DFT results

crystal; symmetry; system; experiment; theory; remark; result
Sr2ZrO4; Pbam, no. 55; Vac(O), at (x, y, z) = (0.21, 0.05, 0), Wyckoff 4g; -; r2SCAN with HSE06 band edges; further charges may be stable; "unpaired-electron count n_unp at a net charge of +2 0.00; unpaired-electron count n_unp at a net charge of +1 1; unpaired-electron count n_unp at a net charge of 0 0.00"
antifluorite Rb2O; Fm-3m, no. 225; -; -; HSE06; -; "calculated Eg^dir 3.50 eV; calculated electronic band gap Eg with SOC included 2.77 eV"
LaCo2Al9; P6/mmm, no. 191; -; -; r²SCAN; -; "unscreened Drude plasma energy 2.12 eV; ħω of the lowest plasmon 15.07 eV; −Re(ε)/Im(ε) at a wavelength of 633 nm 0.07; solar absorptivity of the opaque material 41 %; T_vis of a 10 nm film 19 %; width of the energy range where the principal components of Re ε differ in sign 0.00 eV"
Fe4Pt3Ni9; Cmmm; neutral Pt vacancy (site 1 of 2), 32-atom cell, from the pure elements; -; PBEsol; -; E_f 2.26 eV
Nb12InAl3; Pmmm; -0.75% uniaxial strain along [010]; -; r²SCAN; -; cell volume per atom 17.7 Å^3/atom
rutile GeO2; -; C(O); -; DD-RSH-CAM; further charges may be stable; "zero-phonon energy for hole capture at a centre of charge -1 3.14 eV; dFC (hole capture, initial charge state -1) 0.96 eV; avg. phonon energy (h⁺ capture at q = -1) 78 meV; lower limit on the Huang–Rhys factor for hole capture by a center of charge -1 12.3; classical activation energy for non-radiative capture of a hole by the defect with charge -1 1.25 eV; luminescence band maximum for radiative capture of a hole by the defect with charge -1 2.18 eV"
PdCoO2(0001) deposited on Pd2Ge(11-21); -; -; -; r2SCAN+rVV10; -; "ideal work of separation 4.03 J/m2; shortest film–substrate distance 2.37 angstrom; contact potential Vc -0.47 eV"
AmTeO5; P-1, no. 2; -; -; r2SCAN shifted to the HSE06 gap; -; "long-wavelength refractive index 2.14; high-frequency relative permittivity 4.60; real refractive index (589 nm) 2.32; optical birefringence (λ → ∞) 0.275; birefringence (λ = 589 nm) 0.365; direct absorption edge (α = 1 μm⁻¹) 2.44 eV"
Hf2InN; R-3m, no. 166; -; -; SOGGA; -; lowest zone-center optical phonon frequency (negative if imaginary) 85.89 cm^-1
B2 MnRh; -; ↑↑ spin arrangement; MnRh (tetragonal CuAu (L1_0) type, P4/mmm): ordered moment = 2.3 μB (for Mn, 77 K, neutron diffraction); LDA; -; "mean density of states in a window of roughly ±0.4 eV centred on EF 0.836 states/eV per atom; spin polarization near the Fermi level 62.79 %; maximum atom-resolved spin moment 3.279 μB"
In3Al2AsSb4(100) surface; C2, no. 5; thickness t = 9.9 Å; -; PBEsol; -; surface IP 4.97 eV
orthorhombic ZrMo2O8; -; -; -; the Bethe-Salpeter equation for an X-ray absorption spectrum (on r2SCAN's bands); at one of O's 6 sites; BSE-calculated cross-section σ at the first peak of the oxygen K-edge NEXAFS spectrum 2.11 Mb
CaF2(110) deposited on Nb(110); -; -; -; r2SCAN+rVV10; "an idealized interface; this method failed its lab check"; "inverse interfacial capacitance density including ionic relaxation -1.8 m²/F; interface contribution to EOT (relaxed ions) -0.6 angstrom"
ScCr2VO6; R3, no. 146; -; -; r2SCAN+U; -; "B/G ratio 2.19; vl 8.55 km s⁻¹; vt 4.56 km s⁻¹; average speed of sound 5.09 km s⁻¹; θD 697 K; amorphous limit of the lattice thermal conductivity 2.1 W/(m·K)"
C18H20N4O4; P1, no. 1; -; -; r2SCAN+rVV10; -; "mean Bader basin volume V_Bader of C 9.4 Å3; mean Bader basin volume V_Bader of H 5.6 Å3; mean Bader basin volume V_Bader of O 17.0 Å3; mean Bader basin volume V_Bader of N 12.3 Å3"
MnGaF5; C2/c, no. 15; -; -; r2SCAN+U; -; "phonon free energy at 50 K 51 meV atom⁻¹; phonon free energy at 100 K 48 meV atom⁻¹; phonon free energy at 200 K 35 meV atom⁻¹; phonon free energy at 298 K 13 meV atom⁻¹; phonon free energy at 600 K -93 meV atom⁻¹; phonon free energy at 1000 K -290 meV atom⁻¹"
Zn2Sn2As3N; C2, no. 5; Vac(N); -; r2SCAN with HSE06 band edges; further charges may be stable; "donor level (+/0) above Ev 0.28 eV; donor ionization energy (+/0) 0.00 eV"
Mn9Al; P4/mmm, no. 123; -; -; r²SCAN; -; cell volume per atom 14.8 Å^3/atom
wurtzite GaN; -; Be(Ga)-Mg(Ga) associate; -; HSE06; -; "net spin moment at charge -1 1 μB; net spin moment at charge -2 0 μB"
AuMnZrS4; Imma, no. 74; -; -; HSE06; -; magnetic moment per atom 0.57 Bohr magnetons per atom
Y2Ag2Se3S; Cm, no. 8; -; -; PBEsol; doubtful; average electron effective mass 0.97 m₀
NaBaLaH6; P3, no. 143; -; -; r²SCAN; -; E(VB) − E(VB−1) 0.00 eV
MgTiZn2; P4/mmm, no. 123; -; -; r²SCAN; -; "shear modulus G 51.6 GPa; modulus of elasticity 130 GPa; Poisson ratio (ν) 0.26; mass per unit volume 5.28 g/cm^3; bulk modulus under hydrostatic loading 88.2 GPa; elastic anisotropy index Aᵁ 3.4"
Cs2LiPuBr6; P-3m1, no. 164; -; -; HSE06; -; calculated Eg^dir 3.54 eV
KCa2MnCl8; P2/m, no. 10; -; -; r2SCAN+U+rVV10; -; splitting between the top valence band and the next same-spin band 0.00 eV
ordered Sn0.5Ge0.5; Pmna, no. 53; -; -; PBEsol; -; mean density of states in a window of roughly ±0.4 eV centred on EF 0.129 states/eV per atom
hexagonal ZrRuP; -; -; -; r²SCAN; -; "linear thermal expansion coefficient αa at 300 K 9.3 10⁻⁶/K; b-axis CTE at 300 K 9.3 10⁻⁶/K; linear thermal expansion coefficient along the c axis at 300 K 6.6 10⁻⁶/K"
Gd4Si3S12; R3c; -; -; r²SCAN; -; constant-volume specific heat capacity at 298 K 0.376 J g⁻¹ K⁻¹
Sr2PdCuN; P4/mmm, no. 123; -; -; r²SCAN; -; "stiffness matrix element C11 123 GPa; stiffness matrix element C12 32.0 GPa; stiffness matrix element C13 30.2 GPa; stiffness matrix element C33 185 GPa; stiffness matrix element C44 24.5 GPa; stiffness matrix element C66 35.6 GPa"
Rh2CoSn; I4/mmm, no. 139; -; -; r²SCAN; -; "volume scaling exponent of the magnetic moment 0.82; bulk modulus under hydrostatic loading 195 GPa"
Sc3CAs(100) surface; Cmcm, no. 63; thickness t = 5.3 Å; -; r2SCAN+SOC; -; workfunction 3.06 eV
COS; R3m, no. 160; P = 4 GPa; -; rVV10; -; cell volume per atom 16.0 Å^3/atom